{"formula": "Sc6Mg2N", "sg": "Fm-3m", "xc": "r2SCAN with the coupling to phonons", "r2SCAN electronic specific heat coefficient γ, including any spin-orbit correction [mJ/(mol K²)]": 16.14}
{"formula": "Mo2Ta", "sg": "Fd-3m", "xc": "Eliashberg theory (on r2SCAN's linear response, with PBEsol's spin-orbit correction)", "r2SCAN electronic specific heat coefficient γ, including any spin-orbit correction [mJ/(mol K²)]": 19.11, "anisotropic Eliashberg Tc with the r2SCAN functional (incl. SOC correction, if any) [K]": 15.2, "λ_ep": 1.18, "T_c (isotropic Migdal–Eliashberg) [K]": 14.5, "superconducting gap variation across the Fermi surface (r2SCAN, SOC-corrected where applicable) [%]": 36, "intrinsic London penetration depth from r²SCAN, with any correction for spin-orbit coupling [nm]": 78}